DFT results

TaGaC (space group P4/nmm) by r²SCAN -> conventional cell volume 1090 Å³, number of atoms in the cell 78
K2PdPbO4 (space group I-4m2) by SevenNet-0 (machine-learned potential) -> conventional cell volume (Z = 2) 255.7 Å³
NiAs-type NiTe (space group P63/mmc) by PW91 -> conventional cell volume (4 atoms) 74.05 Å³, volume per atom 18.51 Å³
ordered TaMoGe0.5Si3.5 (space group Imm2) by r²SCAN -> conventional cell volume (24 atoms) 339.8 Å³
ZrTiZn6 (space group P-6m2) by r²SCAN -> conventional cell volume (8 atoms) 122.2 Å³
PtSi2 (space group Fm-3m) by PBEsol -> conventional cell volume (Z = 4) 190.9 Å³
Rh3V2O10 (space group P42/mnm) by r²SCAN -> conventional cell volume (30 atoms) 303.9 Å³
Ta2Mo (space group I4/mmm) by revTPSS -> conventional cell volume (6 atoms) 100.7 Å³
alpha-quartz germania (space group P3121) by PBEsol -> conventional cell volume 122.6 Å³, number of formula units Z 3, volume per atom 13.62 Å³
Y3SnB (space group Pm-3m) by r²SCAN -> conventional cell volume (5 atoms) 126.5 Å³
HgZn2O3 (space group Fdd2) by PBEsol -> conventional cell volume 1282 Å³, number of atoms in the cell 96
CSCl6 (space group P-1) by r2SCAN+D4 -> conventional cell volume 405.3 Å³, number of formula units Z 2, volume per atom 25.33 Å³
GdO(NO3) (gadolinium oxynitrate) (space group Aem2) by r2SCAN+rVV10 -> conventional cell volume (24 atoms) 294.5 Å³
Cu4TiTe4 (space group I-42m) by r²SCAN -> conventional cell volume 427.9 Å³, number of formula units Z 2, volume per atom 23.77 Å³
TiNb5W2Co4 (space group I4/mmm) by SevenNet-0 (machine-learned potential) -> conventional cell volume 367.1 Å³, number of formula units Z 2
ZrAuZn2 (space group F-43m) by vdW-DF3-opt1 -> conventional cell volume 266.6 Å³, number of formula units Z 4